Crystal  Symmetry  Case  Method  Surface ionisation energy [eV]
(1 0 0)-oriented Ag2ZnSiO4 surface  I-4  slab thickness = 9.9 Å  hybrid DFT (HSE06)  7.11
(1 0 1)-oriented tristrontium aluminate surface  I4/mmm  slab thickness = 7.4 Å  r²SCAN+D4  4.75